compound  space group  method  result
AlGaO3  #160  r²SCAN  volume of the conventional unit cell (hexagonal axes) 142.5 Å³; number of atoms in the cell 15
Cl6GaRu  #148  r²SCAN  volume of the conventional unit cell (hexagonal axes, 24 atoms) 500.4 Å³
F10Fr4Sr3  #139  r²SCAN  volume of the conventional unit cell 785.1 Å³; number of formula units Z 2; volume per atom 23.09 Å³
AuHf4Ir  #123  mBEEF  volume of the conventional unit cell 113.4 Å³; number of formula units Z 1
CrPt3  #223  PBE  volume of the conventional unit cell (Z = 2) 125.1 Å³
InAl3AsSb3  R3m  OFR2  volume of the conventional unit cell (hexagonal axes) 691.1 Å³; number of formula units Z 3
GaNbO48Si22  #1  r2SCAN+rVV10  volume of the conventional unit cell (Z = 1) 904.3 Å³; volume per atom 12.56 Å³
HfN  P63/mmc  LAK  volume of the conventional unit cell (4 atoms) 47.15 Å³; volume per atom 11.79 Å³
Mg2S4SeZn3  #160  r²SCAN  volume of the conventional unit cell (hexagonal axes) 642.9 Å³; number of formula units Z 3
CoCu2  #12  PBEsol  volume of the conventional unit cell (12 atoms) 132.9 Å³; volume per atom 11.07 Å³
GeO4Si  #30  PET-MAD-S 1.6 (machine-learned potential)  volume of the conventional unit cell 100.6 Å³; number of formula units Z 2
Ca2Ni4AgSn3  P-4m2  PBEsol  volume of the conventional unit cell (10 atoms) 189.1 Å³; volume per atom 18.91 Å³
Ga4S3Se3  #10  r2SCAN+D3(BJ)  volume of the conventional unit cell 206.6 Å³; number of atoms in the cell 10
Ru2Si4Ti3V  #38  PBEsol  volume of the conventional unit cell (20 atoms) 281.5 Å³
GaIn5KPt3  #59  r2SCAN+rVV10  volume of the conventional unit cell (20 atoms) 474.0 Å³
CdSeSn  #160  r²SCAN  volume of the conventional unit cell (hexagonal axes) 305.4 Å³; number of formula units Z 3
EuIn2Ge2  P4mm  PET-OMat-S (machine-learned potential)  volume of the conventional unit cell (5 atoms) 151.0 Å³
SnSi4Ge2C  Cm  PET-OMAD-S (machine-learned potential)  volume of the conventional unit cell 303.4 Å³; number of formula units Z 2; volume per atom 18.96 Å³
NaO6PbTi2  #15  r²SCAN  volume of the conventional unit cell 601.6 Å³; number of formula units Z 4
Al4CdP4Te  #160  r²SCAN  volume of the conventional unit cell (hexagonal axes) 683.5 Å³; number of atoms in the cell 30; volume per atom 22.78 Å³
K2IBr  P4/mmm  PBE  volume of the conventional unit cell 168.8 Å³; number of atoms in the cell 4
Cl5CoW  #67  r2SCAN+U+rVV10  volume of the conventional unit cell 728.8 Å³; number of atoms in the cell 28
AgBiTe2  #166  PBEsol  volume of the conventional unit cell (hexagonal axes) 337.5 Å³; number of formula units Z 3; volume per atom 28.13 Å³
Cd3O4Zn  #31  r²SCAN  volume of the conventional unit cell 240.3 Å³; number of formula units Z 2; volume per atom 15.02 Å³
Ga3V2  #2  r²SCAN  volume of the conventional unit cell 71.46 Å³; number of formula units Z 1; volume per atom 14.29 Å³
CdSSeZn  #156  LDA  volume of the conventional unit cell 271.1 Å³; number of atoms in the cell 12; volume per atom 22.59 Å³
A15 GaMo3  -  PBEsol  volume of the conventional unit cell 119.3 Å³; number of formula units Z 2
AgAsCdO4  #62  r²SCAN  volume of the conventional unit cell 399.0 Å³; number of formula units Z 4
AlN3Nb2  #12  PBEsol  volume of the conventional unit cell 235.1 Å³; number of atoms in the cell 24
B2O11Sn4  #2  r²SCAN  volume of the conventional unit cell (Z = 2) 390.0 Å³
Be2Br3Cl2K  #5  r2SCAN+rVV10  volume of the conventional unit cell 399.0 Å³; number of formula units Z 2
BaCaS3Sr  #12  r²SCAN  volume of the conventional unit cell 669.1 Å³; number of formula units Z 4